Simulation summary

Fe4Co (Fmmm) was studied in r²SCAN, where its incompressibility equals 188 GPa.